DFT results

orthorhombic KAuO2 (Pmmm), n-type carriers by r2SCAN with spin–orbit coupling -> 300 K Seebeck coefficient when doped to 1e+18 carriers per cubic centimeter -564 μV/K, 300 K Seebeck coefficient when doped to 1e+19 carriers per cubic centimeter -367 μV/K, 300 K Seebeck coefficient when doped to 1e+20 carriers per cubic centimeter -182 μV/K, 300 K Seebeck coefficient when doped to 1e+21 carriers per cubic centimeter -63 μV/K
In2AlAsSe3 (Cm) by r2SCAN+rVV10 -> C46 5.7 GPa
rhombohedral InAsO2 (R-3m), in the InScO2 lattice by DFT (LDA) -> lowest Γ-point phonon frequency excluding acoustic modes (imaginary reported as negative) 98.90 cm^-1
Pt2Si3 (P63/mmc), Fe substituting for Si (6-fold site), 16.7% Fe by PBEsol+DMFT -> largest paramagnetic-state d-shell local moment at long times 2.501 Bohr magnetons, max. d-shell μ_inst 2.725 Bohr magnetons
orthorhombic HoVB4 (Pbam) by DFT (r2SCAN) -> mean Bader atomic volume of holmium 13.2 Å3, mean Bader atomic volume of vanadium 9.1 Å3, mean Bader atomic volume of boron 9.3 Å3
X2-Y2SiO5, oxygen self-interstitial by DD-RSH-CAM -> (0/2+) CTL above the VBM 2.31 eV, (0/2+) CTL below the CBM 5.93 eV, (2-/0) CTL above the VBM 4.49 eV, (2-/0) CTL below the CBM 3.76 eV
cubic Rb2PtCl6 (Fm-3m) by hybrid DFT (HSE06) -> calculated band gap Eg 3.2 eV
monoclinic Ba2In3Sn2 (C2/m) by DFT (r2SCAN) -> minimum In–Sn interatomic distance 2.98 angstrom, nearest-neighbour spacing d(In–In) 3.01 angstrom, minimum Ba–Sn interatomic distance 3.54 angstrom
Fe3GaO6 (P3) by hybrid DFT (HSE06) -> magnetization M 0.2 μB/atom
tetragonal Mo3B2 (P4/mbm) by DFT (r2SCAN) -> free-carrier plasma energy without interband screening 5.77 eV, minimum Drude plasma frequency over polarization directions 5.11 eV, localised surface plasmon Q factor (−ε1/ε2) for 633 nm light 0.37, solar-weighted absorptance of an optically thick sample 34 %, luminous transmittance of a 10 nm thick film 22 %, energy width ΔE of the hyperbolic window 0.00 eV
cubic Y4CoAl (F-43m) by DFT (r2SCAN) -> Al quadrupolar coupling magnitude 3.80 MHz, highest nuclear quadrupole resonance frequency of aluminum 1.14 MHz
tetragonal Mg2SnSiP4 (I-4), tin antisite on the magnesium site, position 2a, x/a = 0, y/b = 0, z/c = 0 by hybrid DFT (HSE06) (remark: further charges may be stable) -> (+/2+) CTL above the VBM 1.64 eV, (+/2+) CTL below the CBM 0.71 eV, (0/+) CTL above the VBM 1.81 eV, (0/+) CTL below the CBM 0.53 eV